Calculated properties

Ru3W (Pm-3m) was studied in PBEsol+DMFT, where its electronic heat capacity coefficient γ equals 10.668 mJ/(mol K²).

BaSr3Ca2 (Cmcm) was studied in r2SCAN, where its energy above hull equals 78 meV/atom, its cohesive energy equals 1.86 eV/atom, its states at Fermi level equals 0.62 per eV per atom, its unenhanced Sommerfeld coefficient equals 8.76 mJ/(mol K²) and its density equals 2.50 g/cm³.

Within r2SCAN, PtPd3Sb (C2/m) is found to have an energy above hull of 56 meV/atom, a cohesive energy of 4.39 eV/atom, a states at Fermi level of 0.47 per eV per atom, an unenhanced Sommerfeld coefficient of 5.60 mJ/(mol K²), a density of 12.87 g/cm³ and a formation energy with spin-orbit coupling of -0.270 eV/atom.

RuIn4 (Im-3m) was studied in r2SCAN, where its energy above hull equals 71 meV/atom, its cohesive energy equals 3.30 eV/atom, its states at Fermi level equals 0.58 per eV per atom, its unenhanced Sommerfeld coefficient equals 6.80 mJ/(mol K²) and its density equals 7.75 g/cm³.

Within r2SCAN+rVV10, glassy Si0.84Zr0.16O0.3N1.13 (remark: a learned potential made the glass) is found to have a vibrational entropy at 300 K of 1.41 k_B per atom and a zero-point energy of 104 meV/atom.

Within r2SCAN, Sr3Ga3Ge2TaO14 (P321) is found to have an isochoric heat capacity (50 K) of 85 J/(mol K), an isochoric heat capacity (100 K) of 205 J/(mol K), an isochoric heat capacity (200 K) of 352 J/(mol K), an isochoric heat capacity (298 K) of 435 J/(mol K), an isochoric heat capacity (600 K) of 529 J/(mol K) and an isochoric heat capacity (1000 K) of 557 J/(mol K).

Within r2SCAN, Al3Ni12Mo (P4/mmm) is found to have an energy above hull of 0.0 meV/atom, a cohesive energy of 4.85 eV/atom, a states at Fermi level of 0.43 per eV per atom, an unenhanced Sommerfeld coefficient of 16.2 mJ/(mol K²) and a density of 8.24 g/cm³.

Within r2SCAN, WNiRhIr (I-4m2) is found to have an energy above hull of 41 meV/atom, a cohesive energy of 6.52 eV/atom, a states at Fermi level of 0.83 per eV per atom, an unenhanced Sommerfeld coefficient of 7.84 mJ/(mol K²), a density of 16.48 g/cm³ and a formation energy with spin-orbit coupling of -0.227 eV/atom.

Within r2SCAN+DMFT at 600 K with a fixed double counting, CuPd2NiCo (I4mm) (double counting: fixed, bands: r2scan, kelvin: 600) is found to have a magnetic ions' share of the states at the poorer edge of the gap by DMFT, taken as 0 if there is no gap or a wide band sets it of 0.00 % and an electronic heat capacity coefficient by DMFT of 74.5 mJ/(mol K²).

TiNiPtAl (F-43m) was studied in PBEsol+DMFT, where its electronic heat capacity coefficient γ equals 9.876 mJ/(mol K²).

Within r2SCAN+rVV10, ordered Ba1.5Sr0.5Zn (P4mm) is found to have an energy above hull of 3 meV/atom, a cohesive energy of 2.13 eV/atom, a states at Fermi level of 0.89 per eV per atom, an unenhanced Sommerfeld coefficient of 6.27 mJ/(mol K²) and a density of 4.25 g/cm³.

Within PBEsol+DMFT, IrCrTa2 (P4/mmm) (-2.4% (001) biaxial strain) is found to have an electronic heat capacity coefficient γ of 6.528 mJ/(mol K²).

Within PBEsol+DMFT, TiGe (P4/mmm) is found to have an electronic heat capacity coefficient γ of 3.044 mJ/(mol K²).

Ir5VTi2 (Pbam) was studied in r2SCAN, where its energy above hull equals 9 meV/atom, its cohesive energy equals 6.99 eV/atom, its states at Fermi level equals 0.53 per eV per atom, its unenhanced Sommerfeld coefficient equals 9.92 mJ/(mol K²), its density equals 16.05 g/cm³ and its formation energy with spin-orbit coupling equals -0.774 eV/atom.

CoZnMg6O8 (P4/mmm) was studied in r2SCAN+U, where its vibrational entropy (50 K) equals 5 J/(mol K), its vibrational entropy (100 K) equals 34 J/(mol K), its vibrational entropy (200 K) equals 141 J/(mol K), its vibrational entropy (298 K) equals 248 J/(mol K), its vibrational entropy (600 K) equals 488 J/(mol K) and its vibrational entropy (1000 K) equals 683 J/(mol K).

Within r2SCAN, Fe2Co2Pt3 (Cmmm) is found to have an energy above hull of 64 meV/atom, a cohesive energy of 5.34 eV/atom, a states at Fermi level of 0.47 per eV per atom, an unenhanced Sommerfeld coefficient of 7.77 mJ/(mol K²), a density of 14.49 g/cm³ and a formation energy with spin-orbit coupling of -0.207 eV/atom.

Within r2SCAN, CsOsNbO6 (Imma) is found to have an energy above hull of 15 meV/atom, a cohesive energy of 5.61 eV/atom, a states at Fermi level of 0.49 per eV per atom, an unenhanced Sommerfeld coefficient of 10.44 mJ/(mol K²), a density of 6.14 g/cm³ and a formation energy with spin-orbit coupling of -2.032 eV/atom.

Ca2MnRhO6 (P21/m) was studied in r2SCAN+U, where its energy above hull equals 36 meV/atom, its states at Fermi level equals 0.35 per eV per atom, its unenhanced Sommerfeld coefficient equals 8.2 mJ/(mol K²) and its density equals 5.11 g/cm³.

amorphous In67Mg19W14 oxide was studied in r2SCAN+rVV10 (remark: a learned potential made the glass), where its vibrational entropy at 300 K equals 2.59 k_B per atom and its zero-point energy equals 64.6 meV/atom.

NbSe (Pmc21) was studied in PET-MAD, harmonic, on a structure that the potential relaxed and DFT didn't, where its ratio of the lowest phonon gap's upper edge to its lower (1 if there is no gap) by a learned potential equals 1, its zero-point energy by a learned potential equals 31.8 meV per atom and its vibrational entropy at 298 K by a learned potential equals 64.8 J/(mol K).

Sc2Zr2Ag (I4/mmm) was studied in r2SCAN, where its energy above hull equals 48 meV/atom, its cohesive energy equals 4.54 eV/atom, its states at Fermi level equals 1.36 per eV per atom, its unenhanced Sommerfeld coefficient equals 16.00 mJ/(mol K²) and its density equals 5.71 g/cm³.

Within PBEsol+DMFT, Cr3Ta5 (P4/mmm) is found to have an electronic heat capacity coefficient γ of 26.928 mJ/(mol K²).

Within PBEsol+DMFT, Ni3Ta (Pm-3m) is found to have an electronic heat capacity coefficient γ of 31.800 mJ/(mol K²).

Within PBEsol+DMFT, NbIr5Al4 (P4/mmm) is found to have an electronic heat capacity coefficient γ of 5.11 mJ/(mol K²).